DFT results

orthorhombic Ca2AgMg (Amm2, #38) by HSE -> volume of the conventional unit cell 244.8 Å³, number of atoms in the cell 8